DFT (r2SCAN) run on RhK3As (No. 129) finished: average volume per atom = 44 Å³ per atom